DFT results

When Fe5Co5Al6Si4 (#82) is calculated with r²SCAN, the volume of the conventional unit cell is 429.6 Å³ and the number of atoms in the cell is 40.
When SbSO (#139) is calculated with SevenNet-l3i5 (machine-learned potential), the volume of the conventional unit cell (Z = 4) is 217.6 Å³.